TM gives ZnPt5P (P4/mmm) a unit cell volume of 103.3 Å³ and a number of formula units Z of 1.
PBEsol predicts that rhombohedral Mo$_{2}$TaTi$_{2}$ (#166) has a unit cell volume (hexagonal axes, Z = 3) of 239.5 Å³.
r2SCAN+D3(BJ)-ATM predicts that ZnS (P3m1) has a unit cell volume of 387.1 Å³ and a number of formula units Z of 10.
PBEsol gives tetragonal ScSmSi (#139) a unit cell volume (Z = 4) of 281.9 Å³.
SevenNet-0 (machine-learned potential) gives rhombohedral Ga$_{2}$MgSiO$_{6}$ (#146) a unit cell volume (hexagonal axes) of 286.4 Å³ and a number of atoms in the cell of 30.
MACE-MPA-0 (machine-learned potential) predicts that monoclinic NiPdPtFe (#10) has a unit cell volume (4 atoms) of 55.49 Å³.
MACE-MPA-0 (machine-learned potential) gives cubic In$_{2}$ZnSe$_{4}$ (#227) a unit cell volume of 1441 Å³ and a number of formula units Z of 8.
r2SCAN+rVV10 gives CoSbS3 (C2/m) a unit cell volume of 398.5 Å³, a number of formula units Z of 4 and a volume per atom of 19.93 Å³.
PET-OMat-S (machine-learned potential) predicts that orthorhombic Cu$_{3}$SmBa$_{2}$O$_{7}$ (#47) has a unit cell volume (13 atoms) of 180.9 Å³.
PET-MAD-S 1.6 (machine-learned potential) gives monoclinic Sr$_{6}$S$_{5}$Se (#12) a unit cell volume (Z = 2) of 675.8 Å³.
LDA predicts that tetragonal Al$_{2}$ZnW (#139) has a unit cell volume of 113.8 Å³ and a number of atoms in the cell of 8.
r2SCAN+D3(BJ) predicts that Sb (Pm-3m) has a unit cell volume (1 atom) of 28.76 Å³.
r2SCAN+U gives orthorhombic CoSrO$_{2}$F (#33) a unit cell volume of 245.2 Å³ and a number of formula units Z of 4.
r2SCAN+D3(BJ)-ATM predicts that tetragonal Ir$_{3}$Nb$_{2}$Mg (#123) has a unit cell volume (6 atoms) of 93.10 Å³.
r2SCAN predicts that D019 GaMn$_{3}$ has a unit cell volume (Z = 2) of 116.2 Å³ and a volume per atom of 14.52 Å³.
PBEsol predicts that MoPt2-type Pt$_{2}$V has a unit cell volume (Z = 2) of 85.06 Å³.
EAM (force field) predicts that tetragonal Mo$_{5}$Ta$_{2}$Ti (#139) has a unit cell volume of 260.8 Å³ and a number of atoms in the cell of 16.
r2SCAN+rVV10 gives RbPbBr3 (Pnma) a unit cell volume (Z = 4) of 735.0 Å³.
r2SCAN+rVV10 gives monoclinic Rb$_{3}$BAs$_{2}$ (#15) a unit cell volume of 813.1 Å³ and a number of formula units Z of 4.
r2SCAN predicts that tetragonal PdK$_{2}$Cl$_{4}$ (#123) has a unit cell volume (Z = 1) of 203.5 Å³.
PBEsol predicts that Ge3Sn3S2Se4 (P-3m1) has a unit cell volume (12 atoms) of 274.8 Å³.
r2SCAN predicts that monoclinic PtBa$_{4}$ (#10) has a unit cell volume (5 atoms) of 274.3 Å³.
PBEsol gives CoRh4Al5 (P4/m) a unit cell volume of 127.8 Å³ and a number of atoms in the cell of 10.
r2SCAN gives rhombohedral Ni$_{2}$IrCoSi$_{8}$ (#166) a unit cell volume (hexagonal axes) of 482.0 Å³, a number of formula units Z of 3 and a volume per atom of 13.39 Å³.